Cd$_4$MnSeTe$_4$ (space group R3m) | DFT-PBEsol (remark: not the ground state) | total magnetic moment: 4.99 μB/formula unit
intermetallic FeRhAl$_2$ (space group I4/mmm) | DFT (r2SCAN) | total magnetic moment: 0.00 μB/formula unit
KRbNaHoF6 (space group P42/mmc) | DFT-PBEsol (remark: another spin order may be lower) | total magnetic moment: 4.0 μB/formula unit
NaCeIO6 (space group P312) | DFT (r2SCAN) | total magnetic moment: 0.00 μB/formula unit
intermetallic MgAu$_3$Ga$_2$ (space group P$\bar{3}$m1) | DFT-PBE | total magnetic moment: 0.00 μB/formula unit
Mn4Co3Ni (space group P4/mmm) | DFT (LDA) | total magnetic moment: 16.01 μB/formula unit
strontium iron iridium oxide (Sr$_5$Fe$_2$IrO$_{10}$) (space group I4/mmm) | DFT (r2SCAN) (remark: another spin order may be lower) | total magnetic moment: 2.5 μB/formula unit
RhTaO4 (space group I41md) | DFT (r2SCAN) | total magnetic moment: 0.00 μB/formula unit
intermetallic PtAg$_5$ (space group C2/m) | DFT (r2SCAN) | total magnetic moment: 0.00 μB/formula unit
intermetallic SrGaSn (space group P6$_3$/mmc) | DFT (r2SCAN) | total magnetic moment: 0.00 μB/formula unit
MnNiCl$_2$I$_2$ (space group Cm) | DFT (LDA) (remark: another spin order may be lower) | total magnetic moment: 6.74 μB/formula unit
vanadium sulfide (V$_{11}$S$_{21}$) (space group R$\bar{3}$) | DFT (r2SCAN) | total magnetic moment: 13.00 μB/formula unit
zinc indium gallium sulfide (ZnInGaS$_4$) (space group I$\bar{4}$) | r2SCAN+rVV10 | total magnetic moment: 0.00 μB/formula unit
SnGeO$_3$ (space group R$\bar{3}$) | rev-vdW-DF2 | total magnetic moment: 0.00 μB/formula unit
hafnium indium nitride (Hf$_2$InN) (space group P6$_3$/mmc) | DFT (r2SCAN) | total magnetic moment: 0.00 μB/formula unit
rhodium iridium boride (RhIrB$_2$) (space group P$\bar{6}$m2) | DFT (r2SCAN) | total magnetic moment: 0.00 μB/formula unit
magnesium gallium carbide (MgGa$_2$C$_2$) (space group P3) | DFT (r2SCAN) | total magnetic moment: 0.00 μB/formula unit
tantalum niobium telluride (TaNbTe$_4$) (space group P1) | r2SCAN+D4 | total magnetic moment: 0.00 μB/formula unit
Sr2HfRuO6 (space group P4/mmm) | hybrid DFT (HSE06) (remark: another spin order may be lower) | total magnetic moment: 2.00 μB/formula unit
intermetallic HfAgSn$_2$ (space group I4/mmm) | DFT (r2SCAN) | total magnetic moment: 0.00 μB/formula unit
Sb$_3$O$_4$Cl (space group P4/mmm) | DFT (r2SCAN) | total magnetic moment: 0.00 μB/formula unit
TlAgF4 (space group C2/c) | DFT (r2SCAN) | total magnetic moment: 0.00 μB/formula unit
intermetallic NbVAu$_{10}$ (space group C2/m) | AM05 (remark: not the ground state; doubtful: the run may have ended in a false, metastable or unconverged electronic or spin state) | total magnetic moment: 2.76 μB/formula unit
copper platinum titanium oxide (CuPt$_2$TiO$_7$) (space group P2/m) | r2SCAN+U | total magnetic moment: 0.01 μB/formula unit
intermetallic PtPdNi$_2$ (space group R$\bar{3}$m) | DFT-PBEsol (remark: another spin order may be lower) | total magnetic moment: 2.00 μB/formula unit
Ba$_2$ZnSi$_2$O$_7$ (space group C2/c) | r2SCAN+U | total magnetic moment: 0.00 μB/formula unit
copper chromium vanadium sulfide (CuCr$_4$VS$_8$) (space group P3m1) | DFT (r2SCAN) | total magnetic moment: 0.00 μB/formula unit
sodium titanium chloride (Na$_3$TiCl$_6$) (space group P2$_1$/c) | DFT-PBE | total magnetic moment: 1.0 μB/formula unit
Nd$_2$Fe$_2$O$_3$Se$_2$ (space group I4/mmm) | PBEsol+SOC (remark: other calculations of this phase find no net moment) | total magnetic moment: 12.92 μB/formula unit
NO2 (space group R3m) | DFT (r2SCAN) | total magnetic moment: 0.00 μB/formula unit
Rb2MnI4 (space group I4/mmm) | DFT (LDA) (remark: not the ground state) | total magnetic moment: 4.97 μB/formula unit
intermetallic MnFeCo$_3$Ni$_3$ (space group P$\bar{4}$m2) | DFT (LDA) (remark: another spin order may be lower) | total magnetic moment: 9.93 μB/formula unit